Calculated properties

Compound  Symmetry  System  Functional  Remark  Result
AgSCO₃F₃  R-3  -  r2SCAN+D3(BJ)  -  E_f -1.35 eV atom⁻¹
Al₄CoRu₃  I4/mmm  +0.5% biaxial strain in the (110) plane  DFT (PBEsol)  -  theoretical band gap Eg 0.00 eV
Pu₂CS  R-3m  -  DFT (r2SCAN)  -  atomic volume 19.3 A^3/atom
interface of ZnO with MgZnO (18.75% Mg) grown on In₀.₃₇₅Al₀.₆₂₅N(0001)  -  -  HSE06+SOC  -  conduction band offset ΔEc (positive if lower in the first layer) 0.245 eV; theoretical band gap Eg of the first layer 2.48 eV; theoretical band gap Eg of the second layer 2.87 eV
FeCo4Zn5  P4/mmm  -  PBEsol+DMFT  -  largest long-lived d-shell local moment in the paramagnetic state 2.030 μB; largest instantaneous d-shell magnetic moment 2.420 μB
Sr4AlTaO8  Cmmm  neutral Al vacancy, Al-rich  DFT (r2SCAN)  -  formation energy E_f 12.42 eV
AgZn2AlSe4  Pm  -  PET-OMat-S (machine-learned potential)  -  atomic volume 24.7 A^3/atom
ZrGe0.25Si0.75O4  I41/a  random alloy  DFT (r2SCAN)  -  E_f -3.21 eV atom⁻¹
MnSrOS  Cmc2₁  -  DFT (r2SCAN)  -  Mn–O nearest-neighbor distance 1.95 Å; Sr–O nearest-neighbor distance 2.44 Å; Mn–S nearest-neighbor distance 2.47 Å
InZnPtBa  R3m  -  hybrid DFT (HSE06)  -  bulk modulus K 52 GPa
MgCu₂SiSe₂S₂  Fmm2  -  DFT (r2SCAN)  -  average ħω_LO 41 meV
SnGeSi₂  I-42d  -  r2SCAN+rVV10  -  E_f 0.10 eV atom⁻¹
MnFeSe4  C2/m  -  r2SCAN+rVV10  -  E_f -0.46 eV atom⁻¹
Pt₃SrAs  P4mm  -  DFT (r2SCAN)  -  magnitude of e²qQ/h at the As site 16.9 MHz; maximum arsenic nuclear quadrupole resonance (NQR) frequency 8.43 MHz
(1 0 0)-oriented Ir₅Ru₄V₄ surface  I4/m  4.8 Å film  DFT (r2SCAN)  doubtful: it includes the strain energy of another functional's geometry  surface formation energy 3.24 J/m²
Er₂Cs₃Br₉  R-3c  at 300 K  r2SCAN+rVV10  -  phonon thermal conductivity 0.31 W/m-K; isotopically pure κph 0.32 W/m-K; lattice contribution to the thermal conductivity with 100 nm grains 0.29 W/m-K; thermal diffusivity of the lattice 0.28 mm²/s; CV 1.14 MJ/(m³ K); heat-capacity-weighted phonon–phonon linewidth in per cent of frequency 5.4
ZrPtNi4  F-43m  at 5 GPa  DFT (PBEsol)  -  mean density of states in a window of roughly ±0.2 eV centred on EF 1.032 states/eV per atom
Zn₆Mg₆Ca  P6/mmm  -  DFT (r2SCAN)  -  perceptual lightness L* 91; color coordinate a* -1; b* -1; chroma C* 1
In₂SrAs₂  P6₃/mmc  -  PBE0  -  theoretical band gap Eg 0.70 eV
LiInSe2  Pna21  In vacancy  r2SCAN+rVV10 with HSE06 band edges  further charges may be stable  E_ZPL (electron capture, initial charge +2) 2.10 eV; structural relaxation energy after a defect of charge +2 captures an electron 0.67 eV; ⟨ħω⟩ (e⁻ capture, initial q = +2) 20 meV; lower bound on the Huang–Rhys factor S for electron capture in charge state +2 34.5; classical activation energy for non-radiative electron capture by a centre of charge +2 0.75 eV; luminescence band maximum for radiative capture of an electron by the defect with charge +2 1.42 eV
α-quartz-type GaAsO₄  -  oxygen self-interstitial (Oᵢ), in the growth that favours it most  r2SCAN with HSE06 band edges  -  formation energy at the VBM for charge state +3 -0.76 eV; formation energy at the VBM for charge state +1 1.41 eV; formation energy at the VBM for charge state 0 3.18 eV; formation energy at the VBM for charge state -1 6.60 eV; formation energy at the VBM for charge state -2 10.34 eV
CaMnCmTiO6  Pc  -  r2SCAN+U  -  EFG tensor eigenvalue Vzz for Ca -2.37 ×10²¹ V/m²; Ca-site field-gradient asymmetry parameter 0.51; magnitude of e²qQ/h at the Ca site 2.34 MHz; maximum calcium nuclear quadrupole resonance (NQR) frequency 0.488 MHz; EFG tensor eigenvalue Vzz for Mn 5.50 ×10²¹ V/m²; Mn-site field-gradient asymmetry parameter 0.59
Ti2Se  P63/mmc  -  r2SCAN+SOC  -  E_f -0.82 eV atom⁻¹
C₁₂H₁₂S₄  P2₁/c  at 1 GPa  r2SCANh  -  theoretical minimum direct energy gap 2.125 eV